Simulation summary

Task: estimate the r²SCAN+rVV10 result for CsRb4AgBi2 (R-3m).
Answer: cell volume (hexagonal axes) 1032 Å³, number of atoms in the cell 24 and volume per atom 42.98 Å³

Q: What does GFN1-xTB (tight binding) give for wurtzite gallium arsenide?
A: The cell volume is 96.28 Å³ and the number of formula units Z is 2.